According to r2SCAN+U, Ce2PuO4Se (No. 123) has an E above hull of 5 meV atom⁻¹ and a D_calc of 8.02 g/cm^3.

According to r2SCAN+rVV10, CsCuHfTe3 (No. 11) has an E above hull of 0.0 meV atom⁻¹, an energy of cohesion of 4.11 eV/atom, a D_calc of 6.40 g/cm^3 and an energy of formation including the spin-orbit interaction of -0.919 eV/atom.

According to r2SCAN+rVV10, K2CaUTe4 (P2/m) has an E above hull of 0.0 meV atom⁻¹, an energy of cohesion of 3.91 eV/atom, a D_calc of 4.99 g/cm^3 and an energy of formation including the spin-orbit interaction of -1.401 eV/atom.

At the r²SCAN level, Sr3Ga4O9 (No. 2) shows an E above hull of 0.0 meV atom⁻¹, an energy of cohesion of 5.19 eV/atom and a D_calc of 4.70 g/cm^3.

According to r2SCAN+rVV10, K2Zn2SbAs (No. 187) has an E above hull of 28 meV atom⁻¹, an energy of cohesion of 2.36 eV/atom, a D_calc of 3.99 g/cm^3 and an energy of formation including the spin-orbit interaction of -0.518 eV/atom.

According to r2SCAN+U+rVV10, NiClF3 (No. 1) has an E above hull of 124 meV atom⁻¹ and a D_calc of 3.15 g/cm^3.

At the r2SCAN+rVV10 level, TlBaVS4 (No. 11) shows an E above hull of 0.0 meV atom⁻¹, an energy of cohesion of 4.46 eV/atom, a D_calc of 4.55 g/cm^3 and an energy of formation including the spin-orbit interaction of -1.316 eV/atom.

According to r2SCAN+U, CoSnF4 (C2) has an E above hull of 48 meV atom⁻¹, a D_calc of 4.81 g/cm^3 and an energy of formation including the spin-orbit interaction of -2.338 eV/atom.

According to r2SCAN+U, Na3Y3MoO8 (C2/m) has an E above hull of 69 meV atom⁻¹ and a D_calc of 4.38 g/cm^3.

At the r²SCAN level, Sr2Pb2Cu3CmO8 (No. 10) shows an E above hull of 12 meV atom⁻¹, an energy of cohesion of 4.83 eV/atom, a D_calc of 8.22 g/cm^3, a net magnetisation of 0.00 μB per formula unit and an energy of formation including the spin-orbit interaction of -1.835 eV/atom.

At the r2SCAN+U level, Hg2Co2O2(SO4)2·H2O (No. 57) shows an E above hull of 0.0 meV atom⁻¹, a D_calc of 5.63 g/cm^3 and an energy of formation including the spin-orbit interaction of -1.293 eV/atom.

At the r²SCAN level, CsPr(SeO4)2 (No. 147) (remark: 4f levels left out) shows an E above hull of 49 meV atom⁻¹ and a D_calc of 3.81 g/cm^3.